{"compound": "magnesium metastannate (MgSnO₃)", "space_group": "Cmcm", "method": "PET-OMAD-S (machine-learned potential)", "volume of the conventional unit cell (20 atoms) [Å³]": 217.1}
{"compound": "Na₄OAt₂", "space_group": "I4/mmm", "method": "r²SCAN+rVV10", "volume of the conventional unit cell (14 atoms) [Å³]": 355.5}
{"compound": "rosiaite (lead metaantimonate)", "method": "MACE-MPA-0 (machine-learned potential)", "volume of the conventional unit cell (9 atoms) [Å³]": 137.6, "volume per atom [Å³]": 15.29}
{"compound": "MgHg₄Se₄Te", "space_group": "Imm2", "method": "PET-MAD-S 1.6+D3(BJ) (machine-learned potential)", "volume of the conventional unit cell [Å³]": 595.9, "number of formula units Z": 2}
{"compound": "Al₂In₂P₃As", "space_group": "Fmm2", "method": "DFT (r2SCAN)", "volume of the conventional unit cell [Å³]": 754.0, "number of formula units Z": 4}
{"compound": "CaB2S4", "space_group": "Cccm", "method": "DFT (r2SCAN)", "volume of the conventional unit cell (28 atoms) [Å³]": 504.0}
{"compound": "BaLi3", "space_group": "Fm-3m", "method": "PET-OMAD-S (machine-learned potential)", "volume of the conventional unit cell (Z = 4) [Å³]": 508.4}
{"compound": "ZnAgAsO₄", "space_group": "I4̄", "method": "hybrid DFT (HSE06)", "volume of the conventional unit cell [Å³]": 212.4, "number of formula units Z": 2}
{"compound": "VLaSrO₅", "space_group": "P2₁/c", "method": "DFT (r2SCAN)", "volume of the conventional unit cell (32 atoms) [Å³]": 503.4}
{"compound": "Ca₅OTe₄", "space_group": "I4/mmm", "method": "DFT (PBEsol)", "volume of the conventional unit cell [Å³]": 566.9, "number of formula units Z": 2}
{"compound": "Al₅P₂As₂Sb", "space_group": "Imm2", "method": "DFT (PBEsol)", "volume of the conventional unit cell (20 atoms) [Å³]": 461.0, "volume per atom [Å³]": 23.05}
{"compound": "Lu₂CaH₄O₂", "space_group": "Imm2", "method": "DFT (r2SCAN)", "volume of the conventional unit cell (Z = 2) [Å³]": 212.8}
{"compound": "Ge₂SeTe", "space_group": "Pmn2₁", "method": "r²SCAN+rVV10", "volume of the conventional unit cell [Å³]": 208.4, "number of atoms in the cell": 8}
{"compound": "AlRb₂F₆", "space_group": "P3̄m1", "method": "SevenNet-l3i5 (machine-learned potential)", "volume of the conventional unit cell [Å³]": 150.1, "number of formula units Z": 1, "volume per atom [Å³]": 16.68}
{"compound": "Ba2ZrNbO6", "space_group": "P4/mmm", "method": "revPBE", "volume of the conventional unit cell (10 atoms) [Å³]": 148.7}
{"compound": "RbInS2", "space_group": "I-42d", "method": "MACE-MPA-0 (machine-learned potential)", "volume of the conventional unit cell (16 atoms) [Å³]": 506.6}
{"compound": "TmAgW2O8", "space_group": "P2/c", "method": "DFT (r2SCAN)", "volume of the conventional unit cell [Å³]": 299.0, "number of formula units Z": 2}
{"compound": "ThO2", "space_group": "Pnma", "method": "DFT (r2SCAN)", "volume of the conventional unit cell (Z = 4) [Å³]": 164.8}
{"compound": "MoSiC₂", "space_group": "P3m1", "method": "DFT (PBE)", "volume of the conventional unit cell [Å³]": 93.48, "number of atoms in the cell": 8}
{"compound": "Cd₃Au₇", "space_group": "C2/m", "method": "PET-MAD-S 1.6 (machine-learned potential)", "volume of the conventional unit cell [Å³]": 366.8, "number of atoms in the cell": 20, "volume per atom [Å³]": 18.34}
{"compound": "Li2MgTiO4", "space_group": "Aem2", "method": "DFT (r2SCAN)", "volume of the conventional unit cell [Å³]": 281.6, "number of atoms in the cell": 32}
{"compound": "Al₂In₆P₇As", "space_group": "P3m1", "method": "DFT (r2SCAN)", "volume of the conventional unit cell [Å³]": 394.4, "number of atoms in the cell": 16, "volume per atom [Å³]": 24.65}
{"compound": "NiAs-type IrSb", "method": "DFT (LDA)", "volume of the conventional unit cell (Z = 2) [Å³]": 77.07, "volume per atom [Å³]": 19.27}
{"compound": "Be2Si2SbAs3", "space_group": "C2", "method": "hybrid DFT (HSE06)", "volume of the conventional unit cell [Å³]": 321.5, "number of formula units Z": 2, "volume per atom [Å³]": 20.10}
{"compound": "ZnCdSb2O7", "space_group": "Imma", "method": "MACE-MPA-0 (machine-learned potential)", "volume of the conventional unit cell [Å³]": 547.9, "number of atoms in the cell": 44, "volume per atom [Å³]": 12.45}
{"compound": "Ga₂MgSe₂Te₂", "space_group": "C2", "method": "PBEsol+D3(BJ)", "volume of the conventional unit cell (14 atoms) [Å³]": 376.8, "volume per atom [Å³]": 26.91}
{"compound": "MnNiI₄", "space_group": "Imma", "method": "r²SCAN+U", "volume of the conventional unit cell [Å³]": 794.4, "number of formula units Z": 4}
{"compound": "Mn2ZrSe4", "space_group": "P-1", "method": "DFT (r2SCAN)", "volume of the conventional unit cell [Å³]": 159.2, "number of atoms in the cell": 7}
{"compound": "GaCd₂CuSe₄", "space_group": "Pmn2₁", "method": "PET-OMat-S (machine-learned potential)", "volume of the conventional unit cell (Z = 2) [Å³]": 416.8}
{"compound": "WY₆O₁₂", "space_group": "R3̄", "method": "DFT (r2SCAN)", "volume of the conventional unit cell (hexagonal axes) [Å³]": 771.0, "number of formula units Z": 3}
{"compound": "Ti₂CO", "space_group": "R3m", "method": "r²SCAN+D3(BJ)", "volume of the conventional unit cell (hexagonal axes, 12 atoms) [Å³]": 118.8, "volume per atom [Å³]": 9.902}
{"compound": "Al₄CoLa", "space_group": "Pmma", "method": "MACE-MPA-0 (machine-learned potential)", "volume of the conventional unit cell (Z = 2) [Å³]": 218.8}